Calculated properties

According to DFT-HSE06, YAlF6 (space group Fm-3m, no. 225) has a unit cell volume (32 atoms) of 503.1 Å³. At the DFT (LDA) level, AsSeBr (space group P21/m) shows a unit cell volume (Z = 2) of 147.5 Å³. According to DFT-r2SCAN, Si2GeC (space group P1, no. 1) has a unit cell volume of 180.7 Å³, a number of atoms in the cell of 12 and a volume per atom of 15.06 Å³. At the DFT (LDA) level, ScZr2Au3Al3 (space group Amm2, no. 38) shows a unit cell volume of 319.2 Å³ and a number of formula units Z of 2. At the r²SCAN+rVV10 level, Sr(OH)F (space group Cm, no. 8) shows a unit cell volume of 294.2 Å³ and a number of atoms in the cell of 24. According to DFT-r2SCAN, Cs4F3Br (space group Pmmm, no. 47) has a unit cell volume (Z = 1) of 266.4 Å³. According to DFT-r2SCAN, Ge3Hf3N8 (space group Pm) has a unit cell volume (Z = 1) of 200.4 Å³. At the DFT-r2SCAN level, Li2HfZrO2N2 (space group P4/mmm) shows a unit cell volume of 83.12 Å³ and a number of formula units Z of 1. At the r²SCAN-L level, RbMgH2F (space group P4/mmm, no. 123) shows a unit cell volume (5 atoms) of 66.84 Å³. At the DFT-PBE level, B20 FeSi shows a unit cell volume of 88.89 Å³, a number of atoms in the cell of 8 and a volume per atom of 11.11 Å³. At the SevenNet-0+D3(BJ) (machine-learned potential) level, CdZn5Te6 (space group Amm2, no. 38) (remark: doubtful: it relaxed to a cell whose proportions differ from the given one's by over 8%) shows a unit cell volume (24 atoms) of 807.6 Å³. According to r²SCAN+rVV10, Ca2SbH (space group P4/nmm, no. 129) has a unit cell volume (Z = 2) of 180.1 Å³ and a volume per atom of 22.51 Å³.